Simulation summary

Sn2SiGeO8 (I-4m2) by GGA-PBEsol -> hole mass (harmonic mean over directions) 2.751 m_e, shear modulus (Hill average) 80.37 GPa, Young's modulus (Hill average) 212.3 GPa, elastic constant C11 340.6 GPa, elastic constant C12 73.59 GPa